## tetragonal Au3 Ni4 (#139)
BEEF-vdW results
total magnetic moment per atom: 0.3 μ_B/atom

## AuV2S4 (Imm2)
r²SCAN results
total magnetic moment per atom: 0.0 μ_B/atom

## Ta3NbSn (P4/nmm)
r²SCAN results
total magnetic moment per atom: 0.0 μ_B/atom

## tetragonal Bi1 In2 Se4 (#87)
r2SCAN+rVV10 results
total magnetic moment per atom: 0.0 μ_B/atom